Computed values

According to DFT-HSE06, a (010)-oriented Sr2Al6O11 surface [#58] (Sr termination above SrO2, from the bulk band edges) has a CBM depth below vacuum of -0.7 eV.

At the DFT-HSE06 level, a (100)-oriented ordered ZnSe0.25S0.75 surface [#215] (half a plane of Zn termination above 2 S, from the bulk band edges) shows a CBM depth below vacuum of 3.1 eV.

At the DFT-r2SCAN level, a (010)-oriented CsUO2(SeO3)Cl surface [#14] (Cl termination above O, O, USe, 2 O and O, from the bulk band edges) shows a CBM depth below vacuum of 6.3 eV.

According to rev-vdW-DF2, a 2D sheet of arsenic selenide (As2Se3) (+2.4% in-plane biaxial strain) has a CBM depth below vacuum of 4.9 eV.

At the HISS level, V_Mo^{0} (next to 5 S and 1 Te) in a sheet of ordered MoS1.25Se0.5Te0.25 (cell size N_atoms = 36) (remark: doubtful) shows a CBM depth below vacuum of 4.9 eV.

At the DFT-r2SCAN level, a (11-20)-oriented LiBaBi surface [#194] (thickness t = 5.0 Å) shows a CBM depth below vacuum of 2.0 eV.

According to DFT-PBEsol, the (11-20) surface of Cs2K2CdP2 [R-3m] (11.5 Å film) has a CBM depth below vacuum of 2.0 eV.

At the DFT-HSE06 level, a (101)-oriented T-lanthanum cuprate surface [#139] (O termination above La, from the bulk band edges) shows a CBM depth below vacuum of 1.8 eV.

According to DFT-r2SCAN, the (103) surface of SCBO (SrCu2(BO3)2) [#121] (SrCu2(BO3)2 termination above O, from the bulk band edges) has a CBM depth below vacuum of 3.1 eV.

According to DFT-HSE06, a (30-1)-oriented LaEr3S6 surface [#11] (2 S termination above S, from the bulk band edges) (remark: 4f levels left out) has a CBM depth below vacuum of 4.8 eV.

At the r2SCAN+rVV10 level, a (101)-oriented ordered AgGa0.5Al0.5Se2 surface [#82] (Se termination above Al, from the bulk band edges) shows a CBM depth below vacuum of 4.6 eV.

According to PBEsol+D3(BJ), a 2D sheet of InGa5Te4S2 [#8] (3L) (remark: doubtful) has a CBM depth below vacuum of 4.0 eV.